Computed values

| Formula | Space group | Functional | Maximum local moment m_max [μ_B] | Saturation magnetization [T] | Modulus of the electron spin polarization P(EF) [%] | Ferromagnetic stabilization energy relative to the lowest competing magnetic order [meV per magnetic atom] |
|---|---|---|---|---|---|---|
| YMnSi | Pnma | DFT (r2SCAN) | 3.66 | 0.00 | 0.00 | -116 |
| Mn10Sn3Si3 | P-62m | DFT (r2SCAN) | 3.56 | 1.51 | 26 | 47 |